Calculated properties

1. C₂₄H₃₄N₂O₂Si₂ [No. 2]: r2SCAN+rVV10 bulk elastic modulus 11 GPa
2. C₂H₈ClN₅O [No. 2]: r2SCAN+rVV10 bulk elastic modulus 19 GPa
3. Co7Al3 [C2/m]: r2SCAN bulk elastic modulus 178 GPa
4. Hf₄CoNiAs₂ [No. 6]: r2SCAN bulk elastic modulus 156 GPa
5. HfGeS [No. 129]: r2SCAN bulk elastic modulus 133 GPa
6. Zn2PdF8 [C2/m]: r2SCAN bulk elastic modulus 81 GPa
7. NaRuO₄ [No. 88]: r2SCAN bulk elastic modulus 34 GPa
8. Ti₄Nb₃Mo₂ [No. 2]: PBEsol bulk elastic modulus 164 GPa
9. Ag₄HfTe₄ [No. 121]: r2SCAN+rVV10 bulk elastic modulus 43 GPa
10. Cr5Co3 [Cmmm]: MACE-MPA-0 (machine-learned potential) bulk elastic modulus 185 GPa
11. MnIn₂Zr₂Se₆ [No. 12]: r2SCAN+rVV10 bulk elastic modulus 36 GPa
12. Ta₂AlB [No. 194]: r2SCAN bulk elastic modulus 181 GPa
13. Nb₂RhB₂ [No. 128]: r2SCAN bulk elastic modulus 271 GPa
14. Y₁₂Cu₆Bi [No. 204]: r2SCAN bulk elastic modulus 55 GPa
15. K2ThF6 [P-62m]: PBEsol bulk elastic modulus 47 GPa
16. BaGaF6 [R-3m]: r2SCAN bulk elastic modulus 61 GPa
17. Sr₅Cr₂N₆ [No. 15]: r2SCAN bulk elastic modulus 86 GPa
18. C₁₈H₂₀N₂Se₂ [No. 2]: r2SCAN+rVV10 bulk elastic modulus 12 GPa
19. Sc4BS3 [R-3m]: LDA bulk elastic modulus 115 GPa
20. Rb₂HgSnSe₄ [No. 121]: r2SCAN+rVV10 bulk elastic modulus 24 GPa
21. La₄SnAsTe₂ [No. 10]: r2SCAN+rVV10 bulk elastic modulus 59 GPa
22. Cs₂Mg₂Te₃ [No. 12]: r2SCAN+rVV10 bulk elastic modulus 20 GPa
23. Ba₂PtO₃ [No. 71]: r2SCAN bulk elastic modulus 101 GPa
24. Ca₈LiPd₃ [No. 89]: MACE-MPA-0 (machine-learned potential) bulk elastic modulus 28 GPa
25. RhTiSbO₆ [No. 102]: r2SCAN+U bulk elastic modulus 231 GPa
26. Mg9InGa2 [P4/mmm]: PBEsol bulk elastic modulus 44 GPa
27. orthorhombic K₂SO₄: rVV10 bulk elastic modulus 37 GPa
28. In₃PAs₂ [No. 44]: PBEsol bulk elastic modulus 59 GPa
29. MnNi₅ [No. 12]: r2SCAN bulk elastic modulus 186 GPa
30. Zr₄AgZn₃ [No. 123]: r2SCAN bulk elastic modulus 113 GPa
31. CoNi [No. 164]: r2SCAN bulk elastic modulus 220 GPa
32. BaAgIn₂Ga [No. 107]: r2SCAN bulk elastic modulus 50 GPa